We ran r²SCAN+rVV10 on Y4BiPSe2 (P2/m) and found that its worst-axis ρ0λ is 29.2 ×10⁻¹⁶ Ω m².
We ran r2SCAN meta-GGA on Mn2RuZnN (P4/mmm) and found that its worst-axis ρ0λ is 16.7 ×10⁻¹⁶ Ω m².
When La3IrSn (Pnma) is calculated with r2SCAN meta-GGA, the worst-axis ρ0λ is 116 ×10⁻¹⁶ Ω m².
When Mg2Rh2Ge (P4/mbm) is calculated with r2SCAN meta-GGA, the worst-axis ρ0λ is 18.9 ×10⁻¹⁶ Ω m².
When La9Sn3N2 (P-3m1) is calculated with r2SCAN meta-GGA, the worst-axis ρ0λ is 30.3 ×10⁻¹⁶ Ω m² and the current spin polarization is -22 %.
When NiPd4Zn (P4/mmm) is calculated with r2SCAN meta-GGA, the worst-axis ρ0λ is 15.5 ×10⁻¹⁶ Ω m².
We ran r2SCAN meta-GGA on Ta6Rh5Pd (Immm) and found that its worst-axis ρ0λ is 8.31 ×10⁻¹⁶ Ω m².
We ran r2SCAN meta-GGA on ZrZnSb2 (Amm2) and found that its worst-axis ρ0λ is 18.1 ×10⁻¹⁶ Ω m².
When CaMgAu2 (R-3m) is calculated with r2SCAN meta-GGA, the worst-axis ρ0λ is 18.2 ×10⁻¹⁶ Ω m².
We ran r2SCAN meta-GGA on Ba8Ag2Ga (Cm) and found that its worst-axis ρ0λ is 91.3 ×10⁻¹⁶ Ω m² and its current spin polarization is 35 %.
We ran r2SCAN meta-GGA on Ba2Pd2Zn3 (C2/m) and found that its worst-axis ρ0λ is 26.8 ×10⁻¹⁶ Ω m².
We ran r2SCAN meta-GGA on Y3As2S (P-3m1) and found that its worst-axis ρ0λ is 23.9 ×10⁻¹⁶ Ω m².